Cu3NbTe3S (R3m) / r²SCAN+rVV10 and r²SCAN (remark: signs depend on the cell's orientation) / piezoelectric strain coefficient (d15) 3.7 pC/N / piezoelectric strain coefficient (d22) 0.9 pC/N / piezoelectric strain coefficient (d31) 0.9 pC/N / piezoelectric strain coefficient (d33) -3.7 pC/N